DFT results

Q: What does r2SCAN+U give for MgFe4O5 (space group C2221)?
A: The unit cell volume is 469.6 Å³, the number of formula units Z is 4 and the volume per atom is 11.74 Å³.

Task: estimate the SevenNet-l3i5 (machine-learned potential) result for Mn1 Zn3 (space group Pm-3m, cubic) (remark: not the ground state).
Answer: unit cell volume (Z = 1) 55.97 Å³

Q: What does GGA-PBEsol give for Ni1 Ru3 Y4 (space group I4/mmm, tetragonal)?
A: The unit cell volume (Z = 2) is 300.8 Å³ and the volume per atom is 18.80 Å³.

Q: What does HSEsol give for Ge7 Si3 (space group R3m, rhombohedral)?
A: The unit cell volume (hexagonal axes) is 645.4 Å³ and the number of formula units Z is 3.

Q: What does BEEF-vdW give for Na1 P2 S6 Yb1 (space group P-1, triclinic)?
A: The unit cell volume (20 atoms) is 474.2 Å³.

Q: What does GGA-PBEsol give for TaAu3 (space group Fm-3m)?
A: The unit cell volume (Z = 4) is 274.1 Å³.

Q: What does r²SCAN give for Ba1 Be3 O4 (space group P-62c, hexagonal)?
A: The unit cell volume is 172.6 Å³ and the number of formula units Z is 2.

Q: What does MACE-MPA-0 (machine-learned potential) give for C2 Co1 Ir1 Lu2 (space group Pmmm, orthorhombic)?
A: The unit cell volume is 89.48 Å³ and the number of atoms in the cell is 6.

Q: What does r²SCAN give for Cd2 Er1 Ga2 (space group I4/mmm, tetragonal)?
A: The unit cell volume is 206.6 Å³ and the number of formula units Z is 2.

Q: What does DFT-LDA give for ordered Ge1.5Si1.5C (space group P3m1, trigonal)?
A: The unit cell volume (8 atoms) is 136.2 Å³.

Q: What does r²SCAN give for KSrFe2O6 (space group Fm-3m)?
A: The unit cell volume is 440.0 Å³ and the number of formula units Z is 4.

Task: estimate the GGA-PBE result for Co1 Ga2 Ge1 Ni1 (space group P3m1, trigonal).
Answer: unit cell volume 70.50 Å³ and number of atoms in the cell 5